CsTl2H3F6 in C2/m by WC -> theoretical band gap 4.39 eV
Tl2O in R-3m, two-dimensional (2D) nanosheet, 1 ML by DFT (LDA) -> cleaving energy 0.32 J m-2
InSb3F18 in P-3c1 by r2SCAN+rVV10 -> vibrational free energy F_vib at T = 50 K 57 meV atom⁻¹, vibrational free energy F_vib at T = 100 K 54 meV atom⁻¹, vibrational free energy F_vib at T = 200 K 40 meV atom⁻¹, vibrational free energy F_vib at T = 298 K 19 meV atom⁻¹, vibrational free energy F_vib at T = 600 K -86 meV atom⁻¹, vibrational free energy F_vib at T = 1000 K -281 meV atom⁻¹
Mg2Ag3Sn in C2/m by PET-MAD-S 1.6 (machine-learned potential) -> maximum zone-centre phonon frequency ω_max of the modelled cell 221.8 1/cm
Rb3KCa2Pb2 in Pm, +0.5% biaxial strain in the (100) plane by DFT (r2SCAN) -> longest center-to-vertex distance in the Rb coordination polyhedron 4.790 Å, strain perpendicular to the (100) plane -0.465 %
Zr2CoNi in P21/m by DFT (r2SCAN) -> electric field gradient Vzz at Co 5.92 ×10²¹ V/m², quadrupole asymmetry parameter for cobalt 0.75, magnitude of CQ(Co) 60.1 MHz, frequency of the uppermost Co NQR line 12.1 MHz, electric field gradient Vzz at Ni 3.75 ×10²¹ V/m², quadrupole asymmetry parameter for nickel 0.35
K2MnS2 in Ibam by hybrid DFT (HSE06) -> high-frequency relative permittivity 3.53, n 1.88, refractive index anisotropy (Δn) 0.158, sub-bandgap reflectance 0.093, electronic part of the polarisability (αel) 14.3 Å³ per formula unit
BaSn2S3 in P21/m by r2SCAN+rVV10 -> hole mass along an axis tilted 9° from [101] 0.53 m₀, hole mass along the b-axis 0.55 m₀, hole mass along an axis tilted 26° from [10−1] 2.4 m₀